First-principles data

Compound, Symmetry, System, Method, Theoretical shear strength of the (001) planes in the a direction [GPa], Critical shear strain γc at peak stress [%]
TiVB₄, "P6/mmm, No. 191", "plane: (0 0 1), along: 1 0 0", DFT (r2SCAN), 42.4, 30